{"compound": "scheelite-type KIO4", "system": "Sr_K, chemical potentials set by the host's decomposition products", "method": "r²SCAN with HSE06 band edges", "remark": "further charges may be stable", "midgap formation energy [eV]": -0.50}
{"compound": "Y2Pt4SnGe3 (yttrium platinum tin germanide)", "space_group": "P-4m2, No. 115", "method": "r2SCAN", "volume per atom [Å³ per atom]": 19}
{"compound": "amorphous Ta2O5", "system": "Ge on Ta's site, mean over sites, Fermi level at the valence band's top, against Ge and bcc Ta", "method": "r2SCAN", "remark": "the same calculation in HSE06 failed its lab check; a learned potential made the glass", "defect formation energy (q = 0) [eV]": 6.62, "defect formation energy (q = -1) [eV]": 7.07, "defect formation energy (q = -2) [eV]": 10.88, "defect formation energy (q = -3) [eV]": 13.42}
{"compound": "Th2S3-type Ti2O3", "space_group": "Pnma", "method": "r²SCAN+U", "a-axis thermal pressure coefficient at 300 K [MPa/K]": 6.1, "thermal pressure slope ∂P_th/∂T along b at 300 K [MPa/K]": 6.3, "thermal pressure slope ∂P_th/∂T along c at 300 K [MPa/K]": 5.0}
{"compound": "Ca2CuNiN2", "space_group": "Pmmm", "method": "r2SCAN", "crystallographic density D_x [g cm⁻³]": 4.29, "E_hull (compound itself excluded from the hull) [meV atom⁻¹]": 2, "cohesive energy [eV per atom]": 4.42, "electronic density of states at the Fermi level N(E_F) [per eV per atom]": 0.22}
{"compound": "K3Sm(PO4)2", "space_group": "P2_1/m, No. 11", "method": "r²SCAN shifted to the HSE06 gap", "remark": "4f levels left out", "threshold energy for direct absorption of 1 per micrometer [eV]": 7.16, "calculated absorption edge offset above E_g [eV]": 0.32, "threshold energy for direct absorption of 10 per micrometer [eV]": 7.51, "absorption coefficient at 589 nm from direct transitions [per μm]": 0.00, "photovoltaic efficiency limit of a 0.5 μm film from direct optical transitions [%]": 0.0}
{"compound": "La4AsPSe2", "space_group": "P2/m, No. 10", "method": "r²SCAN+rVV10", "EFG V_zz (As) [×10²¹ V/m²]": 1.08, "EFG asymmetry parameter η at the As site": 0.06, "As NQCC (absolute value) [MHz]": 8.10, "As NQR frequency ν_NQR (highest line) [MHz]": 4.05, "EFG V_zz (P) [×10²¹ V/m²]": 0.45, "EFG asymmetry parameter η at the P site": 0.10}
{"compound": "AlPSe4", "space_group": "C2/c", "method": "r²SCAN+rVV10", "elastic modulus c46 [GPa]": -0.5}